When HfFeZn2Ag2 (P-4m2, #115) (2 + 2 superlattice) is calculated with SevenNet-0 (machine-learned potential), the E_f is 0.1 eV atom⁻¹.
When PdSbTe4 (P2/m) is calculated with r²SCAN+rVV10, the E_f is -0.2 eV atom⁻¹.
We ran r²SCAN+rVV10 on MgIr2Se6 (Cmmm, #65) (remark: doubtful: it includes the strain energy of another functional's geometry) and found that its E_f is -0.3 eV atom⁻¹.
We ran r²SCAN+rVV10 on Sn2HfS2Se4 (P3m1, #156) and found that its E_f is -0.9 eV atom⁻¹.
We ran r²SCAN+U on layered LiVO2 (R-3m) and found that its E_f is -2.5 eV atom⁻¹.
We ran r²SCAN+U+rVV10 on CsCo2PdBr8 (R-3, #148) and found that its E_f is -0.8 eV atom⁻¹.
We ran r²SCAN on Cu10Zn4FeGe5S20 (C2) and found that its E_f is -0.5 eV atom⁻¹.
We ran SevenNet-l3i5 (machine-learned potential) on RuGaH6 (R-3, #148) and found that its E_f is 0.2 eV atom⁻¹.
We ran r²SCAN+rVV10 on Sr3Fe2O4Cl2 (I4/mmm) and found that its E_f is -2.5 eV atom⁻¹.
We ran r²SCAN+rVV10 on C27H27NO4 (P1, #1) and found that its E_f is -0.2 eV atom⁻¹.
When AgBi6S9 (C2/m) is calculated with r²SCAN+rVV10, the E_f is -0.4 eV atom⁻¹.
When Li2ThSnBr8 (P-1, #2) is calculated with r²SCAN+rVV10, the E_f is -1.6 eV atom⁻¹.
When trigonal K1.5Na0.5SeO4 is calculated with r²SCAN, the E_f is -1.5 eV atom⁻¹.
We ran r²SCAN+rVV10 on Rb2MgBr4 (I4/mmm) and found that its E_f is -1.9 eV atom⁻¹.
When PbSn3O8 (P2/m, #10) is calculated with r²SCAN, the E_f is -1.6 eV atom⁻¹.
When ReMoS2Se2 (R3m, #160) is calculated with SG4 (remark: doubtful: it includes the strain energy of another functional's geometry), the E_f is -0.5 eV atom⁻¹.
We ran BEEF-vdW on Y2Pt2Cu (Immm) and found that its E_f is -0.9 eV atom⁻¹.
When ZrNiAuSi2 (I-4m2, #119) is calculated with RPA@r²SCAN, the E_f is -0.5 eV atom⁻¹.
When Sr3Bi2V3O14 (P-1) is calculated with r²SCAN, the E_f is -2.5 eV atom⁻¹.
We ran r²SCAN on Ba4Zn2SbAsBi2 (Cm) and found that its E_f is -1.0 eV atom⁻¹.
We ran LDA on Zr8Fe3Pt (C222) (remark: doubtful: it includes the strain energy of another functional's geometry) and found that its E_f is -0.3 eV atom⁻¹.
We ran r²SCAN on Ti3TaNi12 (P4/mmm, #123) and found that its E_f is -0.4 eV atom⁻¹.
We ran r²SCAN on Nb5WSb2 (P4_2/nnm, #134) and found that its E_f is -0.3 eV atom⁻¹.
When Cs4CuAuAs2 (C2/m) is calculated with r²SCAN+rVV10, the E_f is -0.5 eV atom⁻¹.